| formula | space group | functional | volume-normalised absorption cross-section of a small spherical particle in water over 400–700 nm [μm²/μm³] | volume-normalised absorption cross-section of a small spherical particle in water over 700–1350 nm [μm²/μm³] |
|---|---|---|---|---|
| Ni$_{2}$RhZn$_{2}$ | C2/m | r2SCAN | 17 | 4.0 |
| Sr$_{2}$Rh$_{2}$Ge | Fdd2 | r2SCAN | 19 | 6.5 |